Computed values

| crystal | space group | system | functional | remark | result |
|---|---|---|---|---|---|
| MgSeO4 | Cmcm | Cr on Mg's site | r2SCAN with HSE06 band edges | further charges may be stable | ZPL position for hole capture by a center of charge 0 3.80 eV; lattice relaxation energy for hole capture by the 0 charge state 1.18 eV; mean phonon energy ħω for hole capture at q = 0 70 meV; lower bound on the electron–phonon coupling strength (Huang–Rhys S) for hole capture at defect charge 0 16.7; ΔEb (classical, nonradiative hole capture, q = 0) 1.46 eV; peak emission energy Eem for hole capture at charge 0 (if radiative) 2.62 eV |
| ordered CdSn0.5Si0.5P2 | I-4 | Si vacancy defect (VSi) | r2SCAN with HSE06 band edges | - | no-phonon line energy for electron trapping by the defect in charge state +1 1.49 eV; Franck–Condon shift for electron capture at charge +1 0.17 eV; average phonon energy for electron capture in charge state +1 32 meV; lower limit of the Huang-Rhys parameter for electron capture at q = +1 5.3; classical ΔEb for nonradiative electron capture at charge +1 2.53 eV; PL peak position for radiative electron capture by the +1 charge state 1.32 eV |
| o-HfO2 | Pca21 | F in an interstitial position (F_i) | r2SCAN with HSE06 band edges | - | no-phonon line energy for electron trapping by the defect in charge state 0 4.66 eV; Franck–Condon shift for electron capture at charge 0 1.57 eV; PL peak position for radiative electron capture by the 0 charge state 3.09 eV; emission FWHM at room temperature for electron capture in charge state 0 0.80 eV |
| K5AgO2S | P4/mmm | F-for-O substitution (FO) | r2SCAN+rVV10 with HSE06 band edges | - | ZPL position for hole capture by a center of charge 0 2.06 eV; lattice relaxation energy for hole capture by the 0 charge state 0.58 eV; mean phonon energy ħω for hole capture at q = 0 45 meV; lower bound on the electron–phonon coupling strength (Huang–Rhys S) for hole capture at defect charge 0 12.8; ΔEb (classical, nonradiative hole capture, q = 0) 0.95 eV; peak emission energy Eem for hole capture at charge 0 (if radiative) 1.48 eV |
| LaGaOS2 | Pbcm | Zr-for-La substitution (ZrLa) | r2SCAN with HSE06 band edges | - | ZPL position for hole capture by a center of charge 0 1.94 eV; lattice relaxation energy for hole capture by the 0 charge state 0.63 eV; mean phonon energy ħω for hole capture at q = 0 31 meV; ΔEb (classical, nonradiative hole capture, q = 0) 0.68 eV; peak emission energy Eem for hole capture at charge 0 (if radiative) 1.31 eV; 300 K emission peak width (FWHM) for capture of a VBM hole by the 0 charge state 0.45 eV |
| 27R-SiC | R3m | B-for-C substitution (BC), Wyckoff position 3a (0, 0, 0.03) | r2SCAN with HSE06 band edges | - | no-phonon line energy for electron trapping by the defect in charge state 0 1.88 eV; Franck–Condon shift for electron capture at charge 0 0.33 eV; average phonon energy for electron capture in charge state 0 95 meV; lower limit of the Huang-Rhys parameter for electron capture at q = 0 3.5; classical ΔEb for nonradiative electron capture at charge 0 1.80 eV; PL peak position for radiative electron capture by the 0 charge state 1.55 eV |
| Os2Si3 | Pbcn | N-for-Si substitution (NSi), Wyckoff 8d, x = 0.13, y = 0.4, z = 0.4 | r2SCAN with HSE06 band edges | further charges may be stable | ZPL position for hole capture by a center of charge 0 0.84 eV; lattice relaxation energy for hole capture by the 0 charge state 0.22 eV; mean phonon energy ħω for hole capture at q = 0 32 meV; ΔEb (classical, nonradiative hole capture, q = 0) 0.42 eV; peak emission energy Eem for hole capture at charge 0 (if radiative) 0.61 eV; 300 K emission peak width (FWHM) for capture of a VBM hole by the 0 charge state 0.27 eV |
| cubic BaF2 | - | native Ba interstitial (Ba_i) | r2SCAN with HSE06 band edges | further charges may be stable | ZPL position for hole capture by a center of charge +1 7.04 eV; lattice relaxation energy for hole capture by the +1 charge state 0.66 eV; mean phonon energy ħω for hole capture at q = +1 35 meV; peak emission energy Eem for hole capture at charge +1 (if radiative) 6.38 eV |
| ordered Hf0.5Ti0.5O2 | P2/c | native O interstitial (O_i) | r2SCAN with HSE06 band edges | further charges may be stable | ZPL position for hole capture by a center of charge -1 2.58 eV; lattice relaxation energy for hole capture by the -1 charge state 2.14 eV |
| corundum-type Mg4Ta2O9 | P-3c1 | Al on Mg's site, site 4d at 1/3 2/3 0.31 | HSE | further charges may be stable | ZPL position for hole capture by a center of charge 0 5.35 eV; lattice relaxation energy for hole capture by the 0 charge state 1.28 eV; mean phonon energy ħω for hole capture at q = 0 73 meV; lower bound on the electron–phonon coupling strength (Huang–Rhys S) for hole capture at defect charge 0 17.6; ΔEb (classical, nonradiative hole capture, q = 0) 3.25 eV; peak emission energy Eem for hole capture at charge 0 (if radiative) 4.08 eV |
| double perovskite Sr2MgMoO6 | I4/m | Pr-for-Sr substitution (PrSr) | r2SCAN with HSE06 band edges | further charges may be stable; Its formation energy is below zero at every Fermi level, so either the crystal takes up this defect in bulk, or a competing phase that would limit it isn't listed | ZPL position for hole capture by a center of charge 0 2.94 eV; lattice relaxation energy for hole capture by the 0 charge state 0.81 eV; mean phonon energy ħω for hole capture at q = 0 75 meV; lower bound on the electron–phonon coupling strength (Huang–Rhys S) for hole capture at defect charge 0 10.7; ΔEb (classical, nonradiative hole capture, q = 0) 1.41 eV; peak emission energy Eem for hole capture at charge 0 (if radiative) 2.13 eV |
| SrSi7P10 | P1 | P on Si's site, site 1a at 0.67 0.38 0.17 | r2SCAN with HSE06 band edges | further charges may be stable | ZPL position for hole capture by a center of charge -1 1.10 eV; lattice relaxation energy for hole capture by the -1 charge state 0.29 eV; mean phonon energy ħω for hole capture at q = -1 30 meV; lower bound on the electron–phonon coupling strength (Huang–Rhys S) for hole capture at defect charge -1 9.4; ΔEb (classical, nonradiative hole capture, q = -1) 0.58 eV; peak emission energy Eem for hole capture at charge -1 (if radiative) 0.81 eV |
| Dy2O3 | Ia-3 | interstitial Mo | r2SCAN with HSE06 band edges | further charges may be stable | ZPL position for hole capture by a center of charge +2 2.88 eV; lattice relaxation energy for hole capture by the +2 charge state 0.89 eV; mean phonon energy ħω for hole capture at q = +2 55 meV; lower bound on the electron–phonon coupling strength (Huang–Rhys S) for hole capture at defect charge +2 16.0; ΔEb (classical, nonradiative hole capture, q = +2) 1.13 eV; peak emission energy Eem for hole capture at charge +2 (if radiative) 2.00 eV |
| wolframite-type InVO4 | P2/c | Co-for-In substitution (Co_In) | r2SCAN with HSE06 band edges | further charges may be stable | ZPL position for hole capture by a center of charge -1 1.78 eV; lattice relaxation energy for hole capture by the -1 charge state 0.54 eV; mean phonon energy ħω for hole capture at q = -1 66 meV; lower bound on the electron–phonon coupling strength (Huang–Rhys S) for hole capture at defect charge -1 8.3; peak emission energy Eem for hole capture at charge -1 (if radiative) 1.24 eV |
| ordered AgGaTe0.5Se1.5 | C2 | Ga antisite on the Ag site (GaAg) | r2SCAN+rVV10 with HSE06 band edges | further charges may be stable | ZPL position for hole capture by a center of charge 0 0.78 eV; lattice relaxation energy for hole capture by the 0 charge state 0.46 eV; mean phonon energy ħω for hole capture at q = 0 12 meV; lower bound on the electron–phonon coupling strength (Huang–Rhys S) for hole capture at defect charge 0 37.3; ΔEb (classical, nonradiative hole capture, q = 0) 0.05 eV |
| ThCl4 | I41/amd | Li in an interstitial position (Li_i) | r2SCAN+rVV10 with HSE06 band edges | further charges may be stable | ZPL position for hole capture by a center of charge 0 4.37 eV; lattice relaxation energy for hole capture by the 0 charge state 0.74 eV; mean phonon energy ħω for hole capture at q = 0 32 meV; lower bound on the electron–phonon coupling strength (Huang–Rhys S) for hole capture at defect charge 0 23.0; ΔEb (classical, nonradiative hole capture, q = 0) 4.43 eV; peak emission energy Eem for hole capture at charge 0 (if radiative) 3.63 eV |
| Mg3ZnTe4 | P-43m | Mg vacancy | r2SCAN+rVV10 with HSE06 band edges | further charges may be stable | no-phonon line energy for electron trapping by the defect in charge state -1 1.39 eV; Franck–Condon shift for electron capture at charge -1 0.41 eV; average phonon energy for electron capture in charge state -1 21 meV; lower limit of the Huang-Rhys parameter for electron capture at q = -1 19.7; classical ΔEb for nonradiative electron capture at charge -1 0.59 eV; PL peak position for radiative electron capture by the -1 charge state 0.98 eV |
| CdBeTe2 | I-42d | Te vacancy | r2SCAN+rVV10 with HSE06 band edges | further charges may be stable | no-phonon line energy for electron trapping by the defect in charge state +2 1.80 eV; Franck–Condon shift for electron capture at charge +2 0.86 eV; average phonon energy for electron capture in charge state +2 10 meV; lower limit of the Huang-Rhys parameter for electron capture at q = +2 87.4; classical ΔEb for nonradiative electron capture at charge +2 0.26 eV; PL peak position for radiative electron capture by the +2 charge state 0.94 eV |
| V2O5 | C2/m | H in an interstitial position (H_i) | r2SCAN+rVV10 with HSE06 band edges | - | ZPL position for hole capture by a center of charge 0 2.35 eV; lattice relaxation energy for hole capture by the 0 charge state 0.32 eV; peak emission energy Eem for hole capture at charge 0 (if radiative) 2.02 eV; 300 K emission peak width (FWHM) for capture of a VBM hole by the 0 charge state 0.31 eV |
| InAl7N8 | Cm | Dy on In's site | r2SCAN with HSE06 band edges | - | no-phonon line energy for electron trapping by the defect in charge state +1 3.93 eV; Franck–Condon shift for electron capture at charge +1 0.64 eV; average phonon energy for electron capture in charge state +1 69 meV; lower limit of the Huang-Rhys parameter for electron capture at q = +1 9.4; classical ΔEb for nonradiative electron capture at charge +1 4.17 eV; PL peak position for radiative electron capture by the +1 charge state 3.28 eV |
| alpha-Zn2V2O7 | - | Zn antisite on the vanadium site (Zn_V) | r2SCAN with HSE06 band edges | further charges may be stable | ZPL position for hole capture by a center of charge -2 2.15 eV; lattice relaxation energy for hole capture by the -2 charge state 0.98 eV; peak emission energy Eem for hole capture at charge -2 (if radiative) 1.17 eV; 300 K emission peak width (FWHM) for capture of a VBM hole by the -2 charge state 0.55 eV |
| YScO3 | Pnma | F-for-O substitution (FO), 4c site (0.44, 0.25, 0.63) | r2SCAN with HSE06 band edges | further charges may be stable | ZPL position for hole capture by a center of charge 0 5.60 eV; lattice relaxation energy for hole capture by the 0 charge state 0.95 eV; mean phonon energy ħω for hole capture at q = 0 70 meV; lower bound on the electron–phonon coupling strength (Huang–Rhys S) for hole capture at defect charge 0 13.5; ΔEb (classical, nonradiative hole capture, q = 0) 5.72 eV; peak emission energy Eem for hole capture at charge 0 (if radiative) 4.66 eV |
| Ba(BF4)2 | C2/m | Na on Ba's site | r2SCAN with HSE06 band edges | further charges may be stable | no-phonon line energy for electron trapping by the defect in charge state 0 7.46 eV; Franck–Condon shift for electron capture at charge 0 4.18 eV; average phonon energy for electron capture in charge state 0 35 meV; lower limit of the Huang-Rhys parameter for electron capture at q = 0 118.5; classical ΔEb for nonradiative electron capture at charge 0 0.64 eV; PL peak position for radiative electron capture by the 0 charge state 3.28 eV |
| Sc2(SeO3)3 | P63/m | S-for-O substitution (SO), site multiplicity 12, Wyckoff letter i, coordinates 0.17, 0.75, 0.58 | r2SCAN with HSE06 band edges | further charges may be stable | no-phonon line energy for electron trapping by the defect in charge state +2 3.91 eV; Franck–Condon shift for electron capture at charge +2 1.94 eV; average phonon energy for electron capture in charge state +2 43 meV; lower limit of the Huang-Rhys parameter for electron capture at q = +2 45.5; classical ΔEb for nonradiative electron capture at charge +2 0.50 eV; PL peak position for radiative electron capture by the +2 charge state 1.97 eV |